According to r²SCAN with HSE06 band edges, a C dopant on an O site (C<sub>O</sub>) in V<sub>2</sub>O<sub>5</sub> in Cc (site 4a at 0.39 0.24 0.61) (remark: further charges may be stable) has a (4+/3+) CTL above the VBM of 2.19 eV and a (4+/3+) CTL below the CBM of 0.78 eV. According to r²SCAN + spin-orbit coupling, VSe2 in Fmm2 has a local orbital moment on V for spin quantisation along the a axis of 0.004 μ_B, a local orbital moment on Se for spin quantisation along the a axis of 0.003 μ_B, a m<sub>orb</sub>(V) for M ∥ c of 0.004 μ_B and a m<sub>orb</sub>(Se) for M ∥ c of 0.003 μ_B. According to r²SCAN+rVV10, a film of I4/mcm Ta<sub>2</sub>Si(211) on F-43m AlSb(110) (remark: this method failed a lab check: work of separation) has a work of separation of 2.07 J m-2. According to r²SCAN with HSE06 band edges, Ge vacancy in rutile GeO2 in P42/mnm (in the growth that favours it most) has a formation energy with the Fermi level at midgap of 8.36 eV. At the r2SCAN meta-GGA level, CeHS in P6<sub>3</sub>/mmc shows a net magnetic moment μ of 0.33 μB per atom. At the r2SCAN meta-GGA level, a sulfur–molybdenum divacancy (VS–VMo) in 2H-MoS<sub>2</sub> (remark: v_Mo–v_S(-3) may not be converged) shows a binding energy ((V<sub>Mo</sub>–V<sub>S</sub>)<sup>3-</sup> formed from V<sub>Mo</sub><sup>2-</sup> + V<sub>S</sub><sup>-</sup>, energy released on pairing) of 1.58 eV. According to r2SCAN meta-GGA, BaLaMgRuO<sub>6</sub> in I-4 has an average volume per atom of 12.7 Å³ per atom. At the SevenNet-l3i5 (machine-learned potential) level, ordered CdSe0.25S0.25Te0.5 in I-4, No. 82 shows a bulk modulus B<sub>0</sub> of 40 GPa. At the r²SCAN+U level, Sr<sub>4</sub>Sn<sub>3</sub>VO<sub>12</sub> in Fmmm shows an average volume per atom of 12.9 Å³ per atom. At the r2SCAN meta-GGA level, Ag3CuS2 in I41/amd shows a m<sub>e</sub>* of 0.36 m_e. At the r2SCAN meta-GGA level, CoPt<sub>2</sub> in Immm shows a product of resistivity and electron mean free path along the least favourable axis of 13.4 ×10⁻¹⁶ Ω m² and a degree of spin polarization of the current of 35 %. At the GGA-PBEsol level, Ca<sub>2</sub>ScWS<sub>3</sub>O<sub>3</sub> in P1 shows a bulk modulus B<sub>0</sub> of 73 GPa. According to r²SCAN+rVV10, RbNbSe<sub>3</sub> in Cmc2<sub>1</sub> has an average volume per atom of 28.3 Å³ per atom. According to r2SCAN meta-GGA, Ca2LaSi4 in Immm has a bulk modulus B<sub>0</sub> of 69 GPa. At the r²SCAN+rVV10 level, FrPtSb in P2<sub>1</sub>/c shows a francium electric field gradient (V<sub>zz</sub>) of -13.5 ×10²¹ V/m², an EFG asymmetry parameter η at the Fr site of 0.94, an antimony electric field gradient (V<sub>zz</sub>) of -15.7 ×10²¹ V/m², an EFG asymmetry parameter η at the Sb site of 0.39, a Sb NQCC (absolute value) of 207 MHz and a maximum antimony nuclear quadrupole resonance (NQR) frequency of 60.2 MHz. According to r²SCAN+rVV10, C<sub>20</sub>H<sub>6</sub>F<sub>10</sub>N<sub>2</sub> in P-1 has a number of electrons in occupied 2p states per C atom of 2.4, a carbon 2p band centre (filled states only, valence band top at zero) of -5.73 eV, a number of electrons in occupied 1s states per H atom of 0.7, a hydrogen 1s band centre (filled states only, valence band top at zero) of -6.09 eV, a number of electrons in occupied 2p states per N atom of 3.5 and a nitrogen 2p band centre (filled states only, valence band top at zero) of -3.58 eV. According to PET-OMAD-S+D3(BJ) (machine-learned potential), Al<sub>3</sub>BNP<sub>3</sub> in Cm (remark: without LO-TO splitting) has a highest phonon wavenumber at q = 0 (without LO–TO splitting) of 740 cm-1. At the r2SCAN meta-GGA level, a (100)-oriented TaNb<sub>4</sub>Mo<sub>5</sub> surface in P4/mmm (terminated by TaNb<sub>4</sub> over 5 Mo and, on the other side, terminated by 5 Mo over TaNb<sub>4</sub>) shows a mean specific surface energy of 3.35 J m-2 and an azimuthally averaged mean surface stress (tensile > 0) of 2.0 N/m. At the WC level, Rb<sub>2</sub>AgRhH<sub>6</sub> in P-3m1 (remark: without LO-TO splitting) shows a highest phonon wavenumber at q = 0 (without LO–TO splitting) of 1823 cm-1. According to r²SCAN+SOC, a (11-20)-oriented Rb<sub>2</sub>LiAlF<sub>6</sub> surface in P-3m1 (5.9 Å film) has an E<sub>vac</sub> − E<sub>VBM</sub> of 7.53 eV. According to r²SCAN+rVV10 shifted to the HSE06 gap, C11H13N2O5PZn in P21 has a long-wavelength refractive index of 1.73, an optical permittivity ε<sub>opt</sub> of 2.99, a refractive index at 589 nm of 1.77, a long-wavelength refractive-index anisotropy of 0.155, a birefringence at a wavelength of 589 nm of 0.184 and a reciprocal dispersive power of 24. According to r2SCAN meta-GGA, L21 Rh<sub>2</sub>HfAl has a CIE 1976 lightness of 70, a CIELAB a* (+ red, − green) of 8, a CIELAB b* (+ yellow, − blue) of 9 and a C* (CIELAB color) of 12. At the r2SCAN meta-GGA level, La<sub>2</sub>Y<sub>4</sub>Sn<sub>3</sub>O<sub>2</sub> in I4/mmm shows a bulk modulus B<sub>0</sub> of 74 GPa. According to GGA-PBEsol, Li2ZnSiS2Te2 in C2 has a Debye temperature Θ<sub>D</sub> from the average sound velocity of 239.6 K.